[DFT (r2SCAN)] Bi3InMo2O12 (C2/c): energy above hull (E_hull) = 0.0 meV/atom, cohesive energy = 4.86 eV atom⁻¹, ρ = 7.27 g/cm^3, ΔEf with SOC = -1.738 eV atom⁻¹
[DFT (r2SCAN)] GdMoO4Cl (C2/m): energy above hull (E_hull) = 0.0 meV/atom, cohesive energy = 5.90 eV atom⁻¹, ρ = 4.70 g/cm^3